Calculated properties

[r2SCAN+U] Magnéli phase V6O11: energy above hull = 0.0 meV/atom, density = 4.65 g/cm³